Zn2Pd2ScLa (P-3m1, #164) by r2SCAN => cell volume (6 atoms) 118.9 Å³
Mg4SSeTe2 (P3m1, #156) by LDA => cell volume 226.8 Å³, number of formula units Z 1
Zn2SSe (I-42d, #122) by r2SCAN+rVV10 => volume of the unit cell (16 atoms) 333.2 Å³
Ti2N2O (Cmc21, #36) by PBEsol => unit cell volume 325.4 Å³, number of atoms in the cell 20
BiSc8Sb3S4 (Fmm2, #42) by vdW-DF3-opt2 => unit cell volume (Z = 4) 1381 Å³, volume per atom 21.57 Å³
NaBi2TaO6 (R3) by SevenNet-l3i5 (machine-learned potential) => unit-cell volume (hexagonal axes, 30 atoms) 450.2 Å³
Al2MgS4 (I-4, #82) by TPSS => cell volume 313.5 Å³, number of atoms in the cell 14, volume per atom 22.39 Å³
Sn6Mn6Dy (P6/mmm, #191) by r2SCAN => unit cell volume 250.8 Å³, number of formula units Z 1